At the RPA+ on HSE06's orbitals level, a Schottky pair in lithium fluoride (rock-salt) shows an energy of formation as dissociated, fully charged defects of 2.32 eV. According to r2SCAN, Ag at an interstitial site in a-O0.4545Si0.3636N0.1818 (EF = E_VBM, μ_Ag = E(fcc Ag) per atom, average over sites) (remark: the same calculation in HSE06 failed its lab check in oxides; a learned potential made the glass) has a formation energy E^f[X^q] at q = +2 of 0.87 eV, a formation energy E^f[X^q] at q = +1 of -0.06 eV, a formation energy E^f[X^q] at q = 0 of 2.73 eV and a formation energy E^f[X^q] at q = -1 of 5.69 eV.